With HSE, we obtain for hexagonal Al2Pd3Y [P6/mmm, No. 191] a volume of the unit cell (6 atoms) of 104.9 Å³. With optB88-vdW, we obtain for tellurobismuthite (bismuth telluride) a conventional cell volume (hexagonal axes) of 539.5 Å³, a number of atoms in the cell of 15 and a volume per atom of 35.97 Å³.